1. InGaHfCl₆ (P312, no. 149): r2SCAN+SOC valence spin splitting 8 meV, conduction spin splitting 140 meV
2. RaMgPH (P3m1, no. 156): r2SCAN+SOC valence spin splitting 1 meV, valence spin splitting coefficient α 0.05 eV Å, conduction spin splitting 41 meV